First-principles data

[DFT-HSE06] Ti2Ni2InBi (space group I-42d): ΔH_f = -0.4 eV/atom
[DFT-r2SCAN] Ta2VRu3 (space group Pmma): volume per atom = 15 Å³/atom
[DFT-r2SCAN] HfN/InP (110) Schottky contact: interface energy = 1.41 J m⁻²
[DFT-HSE06] tetragonal MgIn₂Te₄ (space group P4̄2m): electronic contribution to the dielectric constant = 7.41, RI = 2.72, optical anisotropy Δn = 0.053, below-bandgap Fresnel reflectance = 0.214, α_el = 40.0 Å³ per formula unit